Simulation summary

crystal, space group, system, functional, lowest optical phonon frequency at Γ (imaginary shown as negative) [cm-1]
tetragonal Ag₂CdI₄, "I4̄2m, no. 121", ε_biax = +2.4% in the (100) plane, GFN1-xTB (tight binding), 35.63